With SOGGA11, we obtain for Cu2CdMg3 (P4/mmm, no. 123) a unit cell volume of 111.2 Å³ and a number of formula units Z of 1.

Calculations on CdIn2GeO6 (P-6m2) with GGA-PBE yield a unit cell volume (10 atoms) of 137.2 Å³.

With r2SCAN+rVV10, we obtain for PtKCsSe2 (Imm2, no. 44) a unit cell volume of 294.6 Å³ and a number of atoms in the cell of 10.

Calculations on ThCr2Si2-type Co2SrSi2 (I4/mmm, no. 139) with r²SCAN yield a unit cell volume of 165.6 Å³ and a number of atoms in the cell of 10.

With r2SCAN+rVV10, we obtain for ilmenite-type BiNaO3 a unit cell volume (hexagonal axes) of 421.2 Å³ and a number of formula units Z of 6.

Calculations on cubic spinel In2CdO4 with HSE06 yield a unit cell volume (Z = 8) of 781.3 Å³ and a volume per atom of 13.95 Å³.

Calculations on HgCdSe2 (Pmn21, no. 31) with GGA-PBE yield a unit cell volume of 243.2 Å³ and a number of atoms in the cell of 8.

With HSEsol, we obtain for Al2GaN3 (Pnnm, no. 58) a unit cell volume of 256.1 Å³ and a number of atoms in the cell of 24.

Calculations on Sn2Al (I4/mmm) with GGA-PBE yield a unit cell volume of 146.3 Å³ and a number of formula units Z of 2.

With r²SCAN, we obtain for Mn3Gd4O12 (P-1, no. 2) a unit cell volume of 217.2 Å³, a number of formula units Z of 1 and a volume per atom of 11.43 Å³.

Calculations on Al4InSb5 (Imm2, no. 44) with r²SCAN yield a unit cell volume (20 atoms) of 610.0 Å³.

With r²SCAN, we obtain for Y5O (R-3m, no. 166) a unit cell volume (hexagonal axes) of 481.1 Å³ and a number of formula units Z of 3.

Calculations on ReSb5O28S4 (P-1, no. 2) with r²SCAN yield a unit cell volume (Z = 1) of 475.4 Å³ and a volume per atom of 12.51 Å³.

Calculations on In6SeS (P2/m, no. 10) with r²SCAN yield a unit cell volume of 207.9 Å³ and a number of formula units Z of 1.

With r2SCAN+rVV10, we obtain for RbHgSeBr (C2221) a unit cell volume of 1518 Å³ and a number of atoms in the cell of 48.

Calculations on AuYTe2 (C2/m, no. 12) with r2SCAN+rVV10 yield a unit cell volume of 260.4 Å³ and a number of atoms in the cell of 8.

Calculations on Pb3SnSe2Te2 (Fmm2, no. 42) with LDA yield a unit cell volume (Z = 4) of 951.4 Å³.

With PET-OMAD-S (machine-learned potential), we obtain for Ru6Ta5Ti (P2/m, no. 10) a unit cell volume of 182.9 Å³ and a number of atoms in the cell of 12.

Calculations on TaLiO3 (P4/mbm, no. 127) with r²SCAN yield a unit cell volume (Z = 2) of 113.3 Å³ and a volume per atom of 11.33 Å³.

With PBE+D3(BJ), we obtain for B4N3As (Imm2, no. 44) a unit cell volume of 173.9 Å³ and a number of atoms in the cell of 16.

Calculations on Na3KO2 (Pn-3m, no. 224) with GGA-PBE yield a unit cell volume (12 atoms) of 202.9 Å³.

Calculations on Sn2Ga3Ag3 (Pmm2, no. 25) with PET-OMAD-S (machine-learned potential) yield a unit cell volume of 156.3 Å³ and a number of formula units Z of 1.

Calculations on Ni2GdO5 (Pbam, no. 55) with r2SCAN+U yield a unit cell volume of 340.2 Å³ and a number of atoms in the cell of 32.

With r²SCAN, we obtain for Zr3PtB3 (P1) a unit cell volume (77 atoms) of 1061 Å³ and a volume per atom of 13.78 Å³.